Q: What does DFT (LDA) give for rock-salt zinc telluride (Fm-3m, cubic)?
A: The volume of the conventional unit cell is 174.3 Å³ and the number of formula units Z is 4.